Simulation summary

Ag3TiF7 [R3m] was studied in DFT (LDA), where its unit-cell volume (hexagonal axes, 33 atoms) equals 408.1 Å³.

Within DFT-r2SCAN, Mg2Pd4GeSi [P4/mmm, tetragonal] is found to have a unit-cell volume of 118.0 Å³, a number of formula units Z of 1 and a volume per atom of 14.75 Å³.